Formula & Symmetry & Functional & Remark & Result \\
\hline
SnPd2SeS2 & #12 & GGA-PBEsol & - & unit cell volume (24 atoms) 462.4 Å³; volume per atom 19.27 Å³ \\
Li2PaSbO6 & R-3 & r²SCAN & - & unit cell volume (hexagonal axes, Z = 3) 353.7 Å³ \\
ScPt5As & P4/mmm & GGA-PBEsol & - & unit cell volume (Z = 1) 111.6 Å³ \\
TlGaSSe & #186 & r2SCAN+D3(BJ) & - & unit cell volume 205.3 Å³; number of formula units Z 2; volume per atom 25.66 Å³ \\
ordered In0.5Al0.5Zn & #123 & BEEF-vdW & - & unit cell volume 76.39 Å³; number of atoms in the cell 4; volume per atom 19.10 Å³ \\
HBr phase III & #36 & optB86b-vdW & - & unit cell volume 174.3 Å³; number of formula units Z 4 \\
PbZr3Si4O16 & I-42d & r2SCAN+rVV10 & - & unit cell volume 1060 Å³; number of atoms in the cell 96; volume per atom 11.04 Å³ \\
HgPb3S2Se2 & #25 & rSCAN & - & unit cell volume 218.5 Å³; number of formula units Z 1; volume per atom 27.31 Å³ \\
Sc9Hf2Zr intermetallic & #71 & GGA-PBEsol & - & unit cell volume (Z = 2) 543.8 Å³; volume per atom 22.66 Å³ \\
LaIrZn intermetallic & #189 & MS-B86bl & - & unit cell volume (Z = 3) 185.5 Å³ \\
Cs2SrPb2Se4 (cesium strontium lead selenide) & #12 & GGA-PBEsol & - & unit cell volume 635.8 Å³; number of formula units Z 2 \\
MoFe2Al & Fm-3m & MACE-MPA-0 (machine-learned potential) & - & unit cell volume (16 atoms) 201.3 Å³; volume per atom 12.58 Å³ \\
AuF5 (gold fluoride) & #15 & r2SCAN+rVV10 & - & unit cell volume (24 atoms) 301.4 Å³ \\
CsFeF6 (cesium iron fluoride) & #166 & MACE-MPA-0+D3(BJ) (machine-learned potential) & doubtful: it relaxed to a cell whose proportions differ from the given one's by over 8% & unit cell volume (hexagonal axes, 24 atoms) 454.3 Å³ \\
Ga5AlP2As4 & #146 & GGA-PBE & - & unit cell volume (hexagonal axes) 827.1 Å³; number of formula units Z 3; volume per atom 22.97 Å³ \\
double perovskite Cs2AgInBr6 & #225 & r²SCAN & - & unit cell volume (40 atoms) 1355 Å³ \\